| compound | space group | case | method | remark | energy of formation [eV per atom] |
|---|---|---|---|---|---|
| Sr4BiSe2I | P2/m | - | r²SCAN+rVV10 | - | -1.89 |
| barium vanadium oxide (BaV10O17) | C2/c | - | r²SCAN+U | - | -2.61 |
| scandium zirconium arsenide (ScZrAs2) | I41/amd | - | DFT (r2SCAN) | - | -1.46 |
| CdHgC4N4Se3S | P1 | - | DFT (PBEsol) | - | 0.28 |
| Y2AsSb | R-3m | - | SevenNet-l3i5 (machine-learned potential) | - | -1.34 |
| sodium tetrathiotantalate (Na3TaS4) | Fdd2 | - | DFT (r2SCAN) | - | -1.35 |
| Y2RuZnC | P4/mmm | - | r²SCAN-L | doubtful: it includes the strain energy of another functional's geometry | -0.48 |
| Lu5In3 intermetallic | P63/mcm | - | RPBE | - | -0.32 |
| BeHg3Se2Te2 | Cmm2 | - | PET-OMat-S (machine-learned potential) | - | -0.24 |
| Cs2Tl3Bi intermetallic | C2/c | - | DFT (r2SCAN) | - | -0.28 |
| indium gallium aluminum arsenide (In2GaAlAs4) | Cm | - | DFT (PBEsol) | - | -0.26 |
| brownmillerite Ca2Co2O5 | Ima2 | - | r²SCAN+U | - | -2.12 |
| (CrxFe1−x)2B (x = 0.75) | I4/mcm | random mixed crystal | DFT (r2SCAN) | - | -0.18 |
| KY(TeO3)2 | Pnma | - | HSE06+D3 | - | -1.97 |
| BaCu6Al5 intermetallic | I-42d | - | DFT (r2SCAN) | - | -0.27 |
| Ba2PtGa3 intermetallic | Pmm2 | - | DFT (r2SCAN) | - | -0.68 |
| InNbWN4 | P3 | - | DFT (r2SCAN) | - | -0.52 |
| cesium vanadium fluoride (Cs6VF12) | R-3 | - | DFT (r2SCAN) | - | -2.78 |
| MnWF6 | R-3 | - | hybrid DFT (HSE06) | - | -2.68 |
| niobium vanadium sulfide (NbVS4) | Cmm2 | - | r²SCAN+rVV10 | - | -1.13 |
| Cu3Mg(OH)6Cl2 | P-3m1 | - | optB88-vdW | - | -1.16 |
| Ga4Al2PSb5 | P3m1 | - | DFT (PBEsol) | - | -0.13 |
| Nb6WRh intermetallic | I4/mmm | - | DFT (r2SCAN) | - | -0.14 |
| WFePt4 intermetallic | P4/mmm | - | DFT (r2SCAN) | - | -0.31 |